Calculated properties

PBE+D3(BJ) gives W3MoS5Se3 (Pm) a unit cell volume of 219.1 Å³ and a number of formula units Z of 1.
DFT-LDA predicts that Zn3F2Br4 (I4/mmm) has a unit cell volume (18 atoms) of 414.3 Å³.
GGA-PBEsol predicts that GeBiInTe4 (I-4m2) has a unit cell volume of 454.5 Å³ and a number of formula units Z of 2.
SevenNet-l3i5 (machine-learned potential) gives SnSiO4 (Cmmm, no. 65) a cell volume of 121.8 Å³ and a number of formula units Z of 2.
r²SCAN gives Ba6RhPdAu (P-31c, no. 163) a unit cell volume of 806.0 Å³ and a number of formula units Z of 2.
GGA-PBEsol predicts that Ti2HfCN2 (P-3m1, no. 164) has a unit cell volume of 61.64 Å³ and a number of atoms in the cell of 6.
r²SCAN gives MgCdTeS (Cm, no. 8) a cell volume V of 462.1 Å³ and a number of formula units Z of 4.
SevenNet-0 (machine-learned potential) predicts that RuCoNiAl6 (P3m1) has a cell volume V of 141.5 Å³ and a number of formula units Z of 1.
r²SCAN gives BaAg4Al (P-6m2, no. 187) a cell volume of 134.8 Å³ and a number of formula units Z of 1.
r2SCAN+U+rVV10 predicts that Na2SrVCl6 (R3, no. 146) has a volume of the unit cell (hexagonal axes) of 749.7 Å³ and a number of atoms in the cell of 30.
GGA-PBEsol gives Ir3Rh (P63/mmc, no. 194) a unit cell volume of 223.0 Å³ and a number of atoms in the cell of 16.
r²SCAN predicts that Hf4NiSi (P4/mcc) has a conventional cell volume of 218.6 Å³ and a number of atoms in the cell of 12.
SevenNet-l3i5+D3(BJ) (machine-learned potential) predicts that LaYO2F2 (P4mm) has a volume of the conventional unit cell (Z = 1) of 88.91 Å³ and a volume per atom of 14.82 Å³.
PET-OMat-S (machine-learned potential) gives WMo5 (P-3m1, no. 164) a unit cell volume of 95.13 Å³, a number of atoms in the cell of 6 and a volume per atom of 15.85 Å³.
r²SCAN predicts that AgMgAlF6 (Imma, no. 74) has a volume of the unit cell of 497.9 Å³ and a number of atoms in the cell of 36.
HSE gives tricalcium uranate (Ca3UO6) (R-3, no. 148) a conventional cell volume (hexagonal axes, Z = 6) of 912.6 Å³.
rigid-ion Morse (force field) predicts that Sr2Zn3O5 (Immm, no. 71) has a cell volume V (Z = 2) of 255.7 Å³.
DFT-LDA predicts that cubic BaTiO3 (Pm-3m) has a volume of the unit cell of 61.45 Å³, a number of atoms in the cell of 5 and a volume per atom of 12.29 Å³.
r²SCAN gives Mg14ZrAl (Amm2, no. 38) a unit-cell volume of 701.1 Å³ and a number of formula units Z of 2.
PBEsol+D3(BJ) gives Na2MgSe2 (P-4m2) a volume of the unit cell (5 atoms) of 132.9 Å³.
PET-MAD-S 1.6 (machine-learned potential) gives Ti3O (R32) a cell volume V (hexagonal axes, 48 atoms) of 651.7 Å³.
MACE-MPA-0 (machine-learned potential) predicts that gadolinium copper oxide (Gd2CuO4) (I4/mmm, no. 139) has a unit-cell volume (Z = 2) of 182.2 Å³.
r²SCAN gives TiMn2Rh (P4/mmm, no. 123) a cell volume of 115.6 Å³ and a number of atoms in the cell of 8.
PET-MAD-S 1.6 (machine-learned potential) predicts that CdMgSSe (P-4m2, no. 115) has a unit-cell volume of 205.1 Å³ and a number of formula units Z of 2.
r2SCAN+U predicts that ScCrO2 (R-3m) has a volume of the unit cell (hexagonal axes, 12 atoms) of 159.2 Å³.
PET-OMat-S (machine-learned potential) predicts that CrPt5 (P4/mmm, no. 123) has a volume of the conventional unit cell of 89.62 Å³, a number of atoms in the cell of 6 and a volume per atom of 14.94 Å³.
PET-MAD-S 1.6 (machine-learned potential) gives Po3Se (Im-3m) a cell volume of 266.2 Å³ and a number of atoms in the cell of 8.
optB88-vdW predicts that HfMoS2Te2 (P-3m1, no. 164) (remark: doubtful: it relaxed to a cell whose proportions differ from the given one's by over 8%) has a volume of the unit cell (Z = 1) of 139.6 Å³.
GGA-PBEsol gives RuCoSnAl (P4mm, no. 99) a unit cell volume (4 atoms) of 55.60 Å³ and a volume per atom of 13.90 Å³.
PET-MAD-S 1.6 (machine-learned potential) gives CaHgGe (P4/nmm, no. 129) a volume of the unit cell (Z = 2) of 144.3 Å³.
GGA-PBE predicts that Mo4Te3 (R-3m, no. 166) has a unit-cell volume (hexagonal axes) of 421.5 Å³ and a number of formula units Z of 3.
GGA-PBEsol predicts that Sc2HfO (P63/mmc) has a cell volume (Z = 2) of 132.8 Å³ and a volume per atom of 16.60 Å³.